Computed values

crystal & space group & method & remark & result \\
\hline
monoclinic MnFeAs₄ & P2/m & r2SCAN meta-GGA & doubtful: it relaxed to a cell whose proportions differ from the given one's by over 8% & unit cell volume 99.88 Å³; number of atoms in the cell 6 \\
rhombohedral SrPtCuZn & R3m & vdW-DF3-opt1 & - & unit-cell volume (hexagonal axes) 248.9 Å³; number of atoms in the cell 12; volume per atom 20.74 Å³ \\
tetragonal Mg₃RhAg₂ & P4/mmm & optPBE-vdW & - & unit cell volume (6 atoms) 104.4 Å³; volume per atom 17.39 Å³ \\
hexagonal MgGe₂ & P6/mmm & HSE06 hybrid DFT & doubtful: it relaxed to a cell whose proportions differ from the given one's by over 8% & volume of the conventional unit cell (Z = 1) 56.39 Å³ \\
Ga5PAs2Sb2 & Imm2 & DFT (PBEsol) & - & unit cell volume (20 atoms) 485.7 Å³ \\
orthorhombic TeOF₂ & Pca2₁ & rVV10 & - & unit cell volume 258.8 Å³; number of formula units Z 4 \\
tetragonal Ag₂ZnSn & I4̄m2 & optB88-vdW & - & cell volume V (Z = 2) 159.5 Å³ \\
Na3AlF6 & P21/c & r²SCAN+rVV10 & - & unit cell volume (Z = 2) 225.0 Å³ \\
tetragonal Ta₃W₄Al & I4/mmm & DFT (PBE) & - & unit cell volume (Z = 4) 537.9 Å³ \\
NaNCO & R3m & PET-MAD-S 1.6 (machine-learned potential) & - & cell volume (hexagonal axes) 167.2 Å³; number of atoms in the cell 12 \\
monoclinic InGa₃As₂SbP & Pm & AM05 & - & cell volume V (8 atoms) 203.6 Å³; volume per atom 25.45 Å³ \\
tetragonal Pa₂SnH₄ & I4/mcm & r2SCAN meta-GGA & - & unit cell volume 361.5 Å³; number of atoms in the cell 28 \\